Simulation summary

KHS (R3m) / DFT (r2SCAN) / unit cell volume (hexagonal axes, 9 atoms) 208.0 Å³
Ni3Cr (I4/mmm) / DFT-PBEsol (remark: not the ground state) / unit cell volume (Z = 2) 84.18 Å³
ordered Sn0.625Si0.375 (P-43m) / DFT-PBEsol / unit cell volume (8 atoms) 230.4 Å³
Cu3PTe4 (P-43m) / vdW-DF3-opt1 / unit cell volume (8 atoms) 205.3 Å³
ZrRuFeGe (F-43m) / hybrid DFT (HSE06) / unit cell volume (Z = 4) 228.2 Å³
YO(OH) (P21/m) / r2SCAN+rVV10 / unit cell volume (Z = 2) 87.36 Å³
MoSi2 (Cccm) / DFT (r2SCAN) / unit cell volume 319.7 Å³ / number of atoms in the cell 24
Fe5Ga3Sn2 (Cmcm) / DFT (r2SCAN) / unit cell volume 612.4 Å³ / number of formula units Z 4 / volume per atom 15.31 Å³
MgVMoO4 (Imma) / r2SCAN+U / unit cell volume 318.9 Å³ / number of atoms in the cell 28
ordered TlBr0.5Cl0.5 (R-3m) / DFT (r2SCAN) / unit cell volume (hexagonal axes, 12 atoms) 423.0 Å³
Ba5Cd4Zn6O15 (C2/m) / DFT (r2SCAN) / unit cell volume 862.8 Å³ / number of formula units Z 2
K3Nb2AsSe11 (Cc) / PBE0 / unit cell volume (Z = 4) 2009 Å³
Cd2ReC2 (Imm2) / DFT-PBEsol / unit cell volume (Z = 2) 182.5 Å³
Mg4HfZr3Cu3AgIn4 (R3m) / PET-OMAD-S (machine-learned potential) / unit cell volume (hexagonal axes, 48 atoms) 905.4 Å³ / volume per atom 18.86 Å³
InSnAsO6 (P312) / r2SCAN+rVV10 / unit cell volume (9 atoms) 101.6 Å³ / volume per atom 11.29 Å³
Ga3PSb2 (Imm2) / DFT-PBEsol / unit cell volume (12 atoms) 304.9 Å³
Y2ZrO5 (P21/c) / DFT (r2SCAN) / unit cell volume 429.4 Å³ / number of atoms in the cell 32
InSeS (C2/m) / PET-MAD-S 1.6 (machine-learned potential) / unit cell volume (12 atoms) 285.3 Å³ / volume per atom 23.77 Å³
MnFe (P4/mmm) / DFT-PBEsol (remark: doubtful) / unit cell volume 20.15 Å³ / number of formula units Z 1
ordered PBr0.5Cl3.5 (Cm) / r2SCAN+D4 / unit cell volume (20 atoms) 610.4 Å³
KLiHg2As2 (P-3m1) / DFT (r2SCAN) / unit cell volume 149.5 Å³ / number of formula units Z 1
Sr2FeTaO6 (Fm-3m) / CHGNet 0.3.0 (machine-learned potential) (remark: not the ground state) / unit cell volume (Z = 4) 518.1 Å³
InBiGaAlSb4 (Ama2) / DFT (r2SCAN) / unit cell volume 1093 Å³ / number of atoms in the cell 32
ordered GeS0.5Se0.5 (R-3m) / DFT (LDA) / unit cell volume (hexagonal axes) 237.8 Å³ / number of atoms in the cell 12